r2SCAN, quasi-harmonic to first order, at constant pressure, with the electrons' part, if any gives Fe5Co4Si3 (P3m1) a heat capacity at constant pressure at 300 K (r2SCAN) of 269 J/(mol K).
As measured, LuVO4 (I41/amd) has a linear thermal expansion coefficient of 6.34 10⁻⁶/K (zircon, 298 to 1273 K, average over axes, high-temperature XRD). DFT (PBEsol) predicts that zircon-type LuVO4 (I41/amd) has a wavenumber of the lowest-lying optical phonon at the Brillouin zone centre (negative if imaginary) of 89.92 cm-1, an average linear thermal expansion coefficient at 300 K of 3.861 ×10⁻⁶ K⁻¹, a Grüneisen parameter at 300 K of 0.694, a heat capacity at 300 K under constant pressure of 112.20 J/(mol K) and a third-law entropy at 298.15 K of 122.40 J/(mol K).
DFT (PBEsol) gives Mg2TeSe (Cm) an average electronic part of the relative permittivity of 5.252, an average linear thermal expansion coefficient at 300 K of 3.454 ×10⁻⁶ K⁻¹, a Grüneisen parameter at 300 K of 0.324, a heat capacity at 300 K under constant pressure of 93.20 J/(mol K), a third-law entropy at 298.15 K of 145.92 J/(mol K) and a long-wavelength index of refraction (isotropic average) of 2.292.
r2SCAN+rVV10, harmonic predicts that BaMg2Bi2 (No. 164) has an ω_max (r2SCAN) of 254 cm-1, a largest-magnitude imaginary frequency in the r2SCAN phonon spectrum (shown as negative, 0 if none) of 0 cm-1, a lowest Γ-point optical phonon wavenumber from vdW-corrected r2SCAN (negative values denote imaginary modes) of 54 cm-1, a constant-volume heat capacity at 298 K (r2SCAN, harmonic approximation) of 120.0 J/(mol K), a barium phonon band centre ωav (r2SCAN) of 79 cm-1 and an RMS displacement of Ba along one axis at 298 K (r2SCAN+rVV10) of 0.110 Å.
PET-OMAD-S (machine-learned potential) gives In4SbP3 (No. 215) an average linear thermal expansion coefficient at 300 K of 6.407 ×10⁻⁶ K⁻¹, a Grüneisen parameter at 300 K of 0.787, a heat capacity at 300 K under constant pressure of 185.68 J/(mol K) and a third-law entropy at 298.15 K of 282.72 J/(mol K).
In the lab, CaS (Fm-3m) shows a linear thermal expansion coefficient of 14.8 10⁻⁶/K (cubic, 273 to 1123 K), a heat capacity of 47 J/(mol K) (298 K) and a standard entropy of 56 J/(mol K) (cubic). DFT (PBE) gives rocksalt CaS an average linear thermal expansion coefficient at 300 K of 14.50 ×10⁻⁶ K⁻¹, a Grüneisen parameter at 300 K of 1.508, a heat capacity at 300 K under constant pressure of 47.18 J/(mol K) and a third-law entropy at 298.15 K of 57.48 J/(mol K).
PBEsol, quasi-harmonic to first order, at constant pressure, with the electrons' part, if any predicts that tetragonal CsAgCl2 has a molar heat capacity Cp at 300 K using the PBEsol functional of 104.8 J/(mol K).
PET-OMat, quasi-harmonic to first order, at constant pressure (on a structure that the potential relaxed and DFT didn't) gives Li2Ni5ZnAl2 (R3m) a molar heat capacity Cp at 300 K using a machine-learning force field of 222 J/(mol K).